DFT results

At the r2SCAN level, Mg4LaAl3 (#123) (-1% biaxial strain in the (100) plane) shows a c of 9.032 angstrom, a density of 2.765 g cm⁻³, an average nearest-neighbor distance of 2.804 angstrom, a minimum first-shell distance around Al of 2.469 angstrom, a first-shell Al bond distance (max.) of 2.814 angstrom and an ε⊥ (normal to the (100) plane) of 0.684 %.
According to r²SCAN+rVV10, As2WTe3 (P-3m1) (remark: doubtful: two programs disagree under rev-vdW-DF2) has a c of 23.12 angstrom.
According to r2SCAN, Ag9Cu (#83) (-1.5% biaxial strain in the (100) plane) has a c of 3.982 angstrom, a density of 10.35 g cm⁻³, an average nearest-neighbor distance of 2.805 angstrom, a minimum first-shell distance around Ag of 2.785 angstrom, a first-shell Ag bond distance (max.) of 2.956 angstrom and an ε⊥ (normal to the (100) plane) of 2.062 %.
According to r2SCAN, TlSe-type In0.5Ga0.5Te (-3% biaxial strain in the (100) plane) has a c of 6.581 angstrom, a density of 6.102 g cm⁻³, an average nearest-neighbor distance of 2.802 angstrom, a minimum first-shell distance around Te of 2.639 angstrom, a first-shell Te bond distance (max.) of 2.639 angstrom and an ε⊥ (normal to the (100) plane) of 2.904 %.
According to r2SCAN, Ti4VIn3 (I4/mmm) (+3% uniaxial strain along [100]) has a c of 13.19 angstrom, a density of 6.751 g cm⁻³, an average nearest-neighbor distance of 2.803 angstrom, a minimum first-shell distance around Ti of 2.781 angstrom, a first-shell Ti bond distance (max.) of 3.308 angstrom and an average Poisson strain of -0.999 %.
At the r2SCAN level, WNi3Cd2 (#123) (remark: doubtful) shows a c of 10.99 angstrom.
At the HSE06 level, Pb3P2Se6 (#147) (-1% uniaxial strain along [1-100]) shows a c of 6.776 angstrom, a density of 6.069 g cm⁻³, an average nearest-neighbor distance of 2.485 angstrom, a minimum first-shell distance around P of 2.263 angstrom, a first-shell P bond distance (max.) of 2.265 angstrom and an average Poisson strain of 0.384 %.
At the r2SCAN level, BaRuO3 (#186) (+1.5% biaxial strain in the (10-10) plane) shows a c of 5.151 angstrom, a density of 6.396 g cm⁻³, an average nearest-neighbor distance of 2.153 angstrom, a minimum first-shell distance around O of 1.993 angstrom, a first-shell O bond distance (max.) of 2.018 angstrom and an ε⊥ (normal to the (10-10) plane) of -0.773 %.
At the r2SCAN level, Ga5N2P2As (#160) (remark: doubtful: two programs disagree under PBEsol) shows a c of 44.67 angstrom.
According to r2SCAN, ordered Si1.5Ge0.5C (#119) (-1.5% biaxial strain in the (100) plane) has a c of 14.46 angstrom, a density of 3.840 g cm⁻³, an average nearest-neighbor distance of 1.983 angstrom, a minimum first-shell distance around Ge of 2.271 angstrom, a first-shell Ge bond distance (max.) of 2.291 angstrom and an ε⊥ (normal to the (100) plane) of 1.808 %.
At the r²SCAN+rVV10 level, Sn2PtTe6 (#164) (-2.4% biaxial strain in the (10-10) plane) shows a c of 17.80 angstrom, a density of 7.661 g cm⁻³, an average nearest-neighbor distance of 2.863 angstrom, a minimum first-shell distance around Te of 2.698 angstrom, a first-shell Te bond distance (max.) of 3.533 angstrom and an ε⊥ (normal to the (10-10) plane) of 1.909 %.